* BiCd2PaO6 (R3): r2SCAN shifted to the HSE06 gap direct optical absorption onset E_onset at 1 μm⁻¹ 4.09 eV, calculated excess of the optical onset over the energy gap 0.44 eV, direct optical absorption onset E_onset at 10 μm⁻¹ 4.41 eV, direct absorption coefficient at 589 nm 0.00 per μm, photovoltaic efficiency limit of a 0.5 μm film from direct optical transitions 0.0 %
* Ba3Si2 (Cmmm): DFT (r2SCAN) heat of formation -0.4 eV atom⁻¹
* EuNiH3 (Pm-3m): DFT (r2SCAN) heat of formation -0.5 eV atom⁻¹
* BaAgBSe3 (C2/m): hybrid DFT (HSE06) calculated Eg (direct) 1.85 eV, calculated band gap with SOC 1.80 eV
* Bi2PdAuO6 (P21/c): DFT (r2SCAN) compression modulus 91 GPa
* In4SnBi4 (I4/m): r2SCAN+rVV10 interband contribution to ε2 at 0.5 eV 171, interband contribution to ε2 at 0.75 eV 93, interband contribution to ε2 at 1 eV 74, interband contribution to ε2 at 1.25 eV 59, interband contribution to ε2 at 1.5 eV 45, interband contribution to ε2 at 2 eV 26
* amorphous Si41C31H15N13 at 2.603 g/cm³: r2SCAN with HSE06's shift (remark: a learned potential made the glass; this method failed a lab check: refractive index) index of refraction (n) for 633 nm light 2.447
* Tl2TeO2F4 (C2/m): r2SCAN+rVV10 number of 6s electrons per thallium atom in filled states 1.9, thallium 6s band centre (filled states only, valence band top at zero) -2.29 eV, number of 6p electrons per thallium atom in filled states 0.5, thallium 6p band centre (filled states only, valence band top at zero) -3.42 eV, number of 5s electrons per tellurium atom in filled states 0.7, tellurium 5s band centre (filled states only, valence band top at zero) -9.83 eV
* Ba4Fe3Se10 (P21/c): r2SCAN+rVV10 compression modulus 41 GPa
* CaY2ZrO6 (R3), Mg on the Y site (MgY), site 3a at 0 0 0.22: r2SCAN with HSE06 band edges unpaired electron number in the q = +2 state 1, unpaired electron number in the q = +1 state 0.00, unpaired electron number in the q = 0 state 1, unpaired electron number in the q = -1 state 0.00
* α-BiB3O6 (C2): DFT (r2SCAN) magnetic moment 0.0 μB per atom
* DyCuPb (P63mc), conduction electrons: r2SCAN with spin–orbit coupling (remark: The undoped crystal's own electrons and holes change the coefficient by 10 μV/K or more up to 10²¹ per cm³ at 300 K, up to 10²¹ at 600 K and up to 10²¹ at 900 K, and the second set's often at heavier doping and lower temperature too. Those values hang on the overlap, and on giving electrons and holes the same relaxation time. r2SCAN can close a real gap. In the DFT code and without spin-orbit coupling, HSE06 gives these bands no gap) Seebeck coefficient S at T = 600 K and doping concentration 1e+18 cm⁻³ -27 μV K⁻¹, Seebeck coefficient S at T = 600 K and doping concentration 1e+19 cm⁻³ -27 μV K⁻¹, Seebeck coefficient S at T = 600 K and doping concentration 1e+20 cm⁻³ -28 μV K⁻¹, Seebeck coefficient S at T = 600 K and doping concentration 1e+21 cm⁻³ -29 μV K⁻¹
* Cs4PtP2 (R-3m): r2SCAN+rVV10 ab-plane effective electron mass 2.5 m0, electron effective mass along c 0.98 m0
* LiSr4B3N6 (Im-3m): an estimate of Ce³⁺'s light (r2SCAN+U ΔSCF and a learned potential's force constants, scaled to measurement) estimated Ce³⁺ 5d–4f photoluminescence (PL) energy 2.46 eV
* monoclinic BaBiO3 (C2/m), neutral missing Bi atom (VBi), site 2a at 0 0 0, Bi-rich: DFT (r2SCAN) formation energy 3.8 eV
* Li2CdZnF6 (R3): hybrid DFT (HSE06) calculated Eg (direct) 6.34 eV, calculated band gap with SOC 6.32 eV